First-principles data

[PBEsol+DMFT] orthorhombic Co2Ni4PdPt (space group Pmmm), uniaxial [100] strain of +0.5%: electronic heat capacity coefficient γ = 198.72 mJ/(mol K²)
[r2SCAN] orthorhombic Ba3Ga2Si3 (space group Cmcm): energy above hull = 98 meV/atom, cohesive energy = 3.68 eV/atom, states at Fermi level = 0.49 per eV per atom, unenhanced Sommerfeld coefficient = 9.12 mJ/(mol K²), density = 4.75 g/cm³
[r2SCAN] cubic Al2Ca3Cu6 (space group Im-3m): energy above hull = 48 meV/atom, cohesive energy = 3.53 eV/atom, states at Fermi level = 0.56 per eV per atom, unenhanced Sommerfeld coefficient = 14.6 mJ/(mol K²), density = 4.70 g/cm³
[r2SCAN] La2MnPt3Si4 (space group P-4m2): energy above hull = 0.0 meV/atom, cohesive energy = 5.76 eV/atom, states at Fermi level = 0.38 per eV per atom, unenhanced Sommerfeld coefficient = 9.0 mJ/(mol K²), density = 9.33 g/cm³, formation energy with spin-orbit coupling = -1.080 eV/atom
[r2SCAN] Y4TeSeS2 (space group P2/m): energy above hull = 33 meV/atom, cohesive energy = 5.41 eV/atom, states at Fermi level = 0.30 per eV per atom, unenhanced Sommerfeld coefficient = 5.60 mJ/(mol K²), density = 5.45 g/cm³, formation energy with spin-orbit coupling = -2.013 eV/atom
[r2SCAN] orthorhombic BaPtSi2 (space group Cmcm): energy above hull = 87 meV/atom, cohesive energy = 5.00 eV/atom, states at Fermi level = 0.50 per eV per atom, unenhanced Sommerfeld coefficient = 4.72 mJ/(mol K²), density = 7.41 g/cm³, formation energy with spin-orbit coupling = -0.726 eV/atom
[PBEsol+DMFT] cubic Co4CuSe8 (space group F-43m), uniaxial [001] strain of -1.2%: electronic heat capacity coefficient γ = 24.69 mJ/(mol K²)
[PBEsol+DMFT] LaTi2SnC (space group P4/mmm): electronic heat capacity coefficient γ = 20.125 mJ/(mol K²)
[r2SCAN] monoclinic CoPt5 (space group C2/m): energy above hull = 12 meV/atom, cohesive energy = 5.61 eV/atom, states at Fermi level = 0.83 per eV per atom, unenhanced Sommerfeld coefficient = 11.76 mJ/(mol K²), density = 19.35 g/cm³, formation energy with spin-orbit coupling = -0.082 eV/atom
[r2SCAN] orthorhombic CuLa2MnSe5 (space group Cmc21): energy above hull = 41 meV/atom, cohesive energy = 4.60 eV/atom, states at Fermi level = 0.49 per eV per atom, unenhanced Sommerfeld coefficient = 10.44 mJ/(mol K²), density = 6.16 g/cm³
[r2SCAN+U] monoclinic FeGe2LiO6 (space group C2/c): isochoric heat capacity (50 K) = 20 J/(mol K), isochoric heat capacity (100 K) = 68 J/(mol K), isochoric heat capacity (200 K) = 141 J/(mol K), isochoric heat capacity (298 K) = 181 J/(mol K), isochoric heat capacity (600 K) = 227 J/(mol K), isochoric heat capacity (1000 K) = 241 J/(mol K)
[PBEsol+DMFT] trigonal Ag3CoCu2 (space group P3m1): electronic heat capacity coefficient γ = 66.30 mJ/(mol K²)
[r2SCAN, harmonic] triclinic CeO24Sr8Zr7 (space group P-1): ratio of the lowest phonon gap's upper edge to its lower (1 if there is no gap) by r2SCAN = 1.31, zero-point energy by r2SCAN = 54.5 meV per atom, vibrational entropy at 298 K by r2SCAN = 940 J/(mol K)
[r2SCAN] La2NiCu3Si4 (space group P-4m2): energy above hull = 6 meV/atom, cohesive energy = 4.94 eV/atom, states at Fermi level = 0.37 per eV per atom, unenhanced Sommerfeld coefficient = 8.7 mJ/(mol K²), density = 6.31 g/cm³
[r2SCAN] tetragonal CuPt2Ta (space group I4/mmm): energy above hull = 23 meV/atom, cohesive energy = 6.42 eV/atom, states at Fermi level = 0.32 per eV per atom, unenhanced Sommerfeld coefficient = 2.96 mJ/(mol K²), density = 17.84 g/cm³, formation energy with spin-orbit coupling = -0.614 eV/atom
[r2SCAN] monoclinic Ca6LaSr (space group C2/m): energy above hull = 45 meV/atom, cohesive energy = 2.24 eV/atom, states at Fermi level = 0.90 per eV per atom, unenhanced Sommerfeld coefficient = 16.96 mJ/(mol K²), density = 2.17 g/cm³